Calculated properties

DFT-r2SCAN run on YPtAl11 intermetallic (#12) finished: Y 4d PDOS at E_F (states/eV/Y atom) = 0.76, Pt 5d PDOS at E_F (states/eV/Pt atom) = 0.24, Al 3p PDOS at E_F (states/eV/Al atom) = 0.26